First-principles data

With DD-r²SCANH, we obtain for Rb5AgO2Se in P4/mmm (on the lattice of Rb5AgO2Te) a calculated minimum vertical band gap of 3.613 eV.

Calculations on MgHgSi2P4 in I-4 (at 600 K) with r²SCAN yield an a-axis lattice thermal conductivity of a single 100 nm grain of 2.0 W/m-K, a lattice thermal conductivity along the b axis within a single 100 nm grain of 2.0 W/m-K and a κ_L along c in a single 100 nm grain of 1.7 W/m-K.

Calculations on O4PtSi2 in P21/c (-1% [100] uniaxial strain) with r²SCAN+rVV10 yield a maximum distance from O to its first-shell neighbors of 2.194 Å and an average transverse strain of 0.317 %.

Calculations on N5NbSr5 in Pbcm (T = 600 K) with r²SCAN yield a median phonon MFP for thermal transport of 13 nm, a median group speed of heat-conducting phonon modes of 2.6 km/s and a median relaxation time of heat-carrying phonons of 4.6 ps.

Calculations on K2RhS2 in Immm with r²SCAN yield an n-type DOS effective mass of 2.2 m_e, a CB effective density of states at 300 K of 8.2e+19 cm⁻³, an energy separation to the next conduction band of the same spin of 0.16 eV, a m_h* of 2.3 m_e, a hole density-of-states effective mass of 9.4 m_e and an effective density of states in the valence band at 300 K of 7.2e+20 cm⁻³.

Calculations on MnNTiV in I4mm with r²SCAN yield a mean-field estimate of the ordering temperature of 2880 K and an asymptotic Curie temperature of -2600 K.

With r²SCAN+rVV10, we obtain for a neutral Zn vacancy in CdZnTe2 in P-4m2 (Zn-rich) a formation enthalpy of 2.54 eV.

With r²SCAN, we obtain for Se8Ta4Ti in P63/mmc a magnetic moment per atom of 0.06 μ_B/atom.

With HSE, we obtain for Ac4Cl5Co in Immm a calculated minimum direct band gap of 0.51 eV.

Calculations on Li on Sr's site in SrGa2O4 in P21/c (site 4e at 0.22 0.61 0.23) with r²SCAN with HSE06 band edges (remark: further charges may be stable) yield an E_ZPL (electron capture, initial charge 0) of 2.94 eV, a Franck-Condon shift d_FC for capture of an electron by a center of charge 0 of 1.41 eV, an avg. phonon energy (e⁻ capture at q = 0) of 52 meV, a lower-bound estimate of the Huang–Rhys parameter S for electron trapping in charge state 0 of 27.0, a classical barrier for nonradiative electron capture in the 0 charge state of 0.42 eV and a photoluminescence peak energy for radiative recombination of a conduction-band electron with the defect in charge state 0 of 1.53 eV.

Calculations on Li incorporated on the Be sublattice (LiBe) in ordered BeTe0.5S0.5 in I-42d with DD-RSH-CAM (remark: further charges may be stable) yield a (-1/0) acceptor level above the valence band of 0.68 eV and a (-1/0) acceptor level below the conduction band of 2.65 eV.

Calculations on Pb2SnGeAs4 in I-4 with PET-MAD-S 1.6 (machine-learned potential) yield a frequency of the lowest Γ-point optical mode (negative values denote imaginary frequencies) of 22.63 cm^-1.

With vdW-DF-cx, we obtain for ordered In0.5Ga0.5S0.5Se0.5 in R3m ((0001) plane strained biaxially by -3%, remaining dimensions unchanged) a calculated minimum vertical band gap of 0.976 eV.

Calculations on Fe4NbPd in F-43m with r²SCAN yield an EFG V_zz (Nb) of 0.00 ×10²¹ V/m², an EFG V_zz (Fe) of -6.00 ×10²¹ V/m², an asymmetry parameter of the electric field gradient at Fe of 0.00 and an EFG V_zz (Pd) of 0.00 ×10²¹ V/m².

With r²SCAN, we obtain for a neutral Sc vacancy (13-fold site) in Sc2Ni3Sn2 in R3m (28-atom cell) a N(E) within ~0.4 eV of E_F of 0.675 states/eV per atom.

With AM05, we obtain for B11 TiAu in P4/nmm (+3% biaxial strain in the (110) plane, other dimensions held) a N(E) within ~0.2 eV of E_F of 0.550 states/eV per atom, an average Fermi velocity of 3.883 10⁵ m/s, an E_strain of 32.71 meV/atom and a half-trace of the in-plane stress tensor (compression negative) of 9.724 GPa.